Calculated properties

At the r2SCAN level, interstitial F adjacent to La replacing Hf (Fᵢ–La_Hf) in monoclinic hafnium oxide (remark: F_i can rearrange into a lower defect) shows a pair binding energy for La_Hf¹⁻ + Fᵢ¹⁻ ⇌ (La_Hf-Fᵢ)²⁻ (> 0 is attractive) of 0.56 eV.

According to r2SCAN, the (311) surface of YAl2 (space group Fd-3m) has a vacuum work function of 3.61 eV.